crystal, space group, system, theory, remark, result, expt.
GaB₃As₃Sb, "Cm, No. 8", -, PET-OMat-S (machine-learned potential), -, "VRH shear modulus G 61.37 GPa; VRH Young's modulus 150.4 GPa; Poisson's ratio (Hill) 0.225; empirically estimated Vickers hardness 9.266 GPa; speed of sound (longitudinal, polycrystalline) 5.669 km/s; polycrystalline transverse sound velocity 3.376 km/s", -
C₁₂H₂₃NO₄, "Cc, No. 9", -, r²SCAN + SOC, -, spin splitting of the valence band 0.00 meV; spin splitting Δ_CB 0.00 meV, -
Cs2TeO2F4, C2/m, -, DFT (r2SCAN), -, electron effective mass at 5° from the normal to the bc plane 0.85 mₑ; electron effective mass along the b axis 0.97 mₑ; electron effective mass along a direction 5° from [001] 1.0 mₑ, -
Fe₂RhPd₂Pt, "Pmc2₁, No. 26", -, DFT (r2SCAN), -, ρ × λ (worst axis) 20.8 ×10⁻¹⁶ Ω m²; spin polarization P of the electric current 76 %, -
V₂Co₂PtNi₃, "I4mm, No. 107", -, PBEsol+DMFT, -, largest lasting magnetic moment of any d shell in the paramagnetic regime 1.162 μB; instantaneous d-shell moment (maximum over sites) 1.892 μB; m*/m_band 2.681, -
Y₂Ag₂GeSi, "P6̄m2, No. 187", -, DFT (r2SCAN), -, reflectance dip wavelength 700 nm; reflectivity at the dip 55 %, -
PrFeGe₃, "I4mm, No. 107", "neutral Fe vacancy (VFe), Fe-rich", DFT (r2SCAN), -, formation energy before relaxation 1.12 eV; change in total magnetization ΔM (4f moments not counted) -1.4 μB, -
YNi5Ge2, Immm, -, DFT (r2SCAN), -, 450 nm reflectance 51 %; 550 nm reflectance 56 %; 633 nm reflectance 61 %; 650 nm reflectance 63 %, -
ErTiGe, "P4/nmm, No. 129", -, DFT (r2SCAN), -, real part of the dielectric function at 633 nm 11; imaginary part of the relative permittivity at 633 nm 17, -
Ag₂BeSnTe₄, "I4̄, No. 82", temperature: 300, DFT (r2SCAN), -, r2SCAN BTE lattice thermal conductivity along c at 300 K 1.67 W/mK, -
Sc₆IrRuPt₄, "C2/m, No. 12", -, BLYP, "doubtful: the cells may differ in a second way, such as a distortion that only some of them made, so their differences needn't come from the stated change", DOS within ~0.4 eV of E_F 0.572 states/eV per atom, -
barium trisulfide, "P2₁2₁2, No. 18", "La on the Ba site (LaBa) (10-fold site), 1 in 8", DFT (r2SCAN), -, maximum spin magnetic moment on a single atom 0.076 μB, -
YPd₃(110) on top of CaIn₂P₂(101̄0), -, -, r²SCAN+rVV10, this method failed a lab check: work of separation, work of separation 1.95 J m-2, -
InS, R3m, "-3.6% biaxial strain in the (0001) plane, other dimensions held", HSEsol, -, calculated minimum vertical band gap 2.126 eV, "unstrained InS (β, orthorhombic): smallest direct gap = 2.58 eV"
defect chalcopyrite CdAl₂Te₄, -, "neutral Te vacancy (VTe), Te-rich", r²SCAN+rVV10, -, defect formation energy 2.9 eV, -
Cu₄Ni₂SiGeO₁₀, "Cm, No. 8", +1.5% uniaxial strain along [001], DFT (PBEsol), -, spin polarization near the Fermi level -8.31 %; maximum spin magnetic moment on a single atom 1.533 μB, -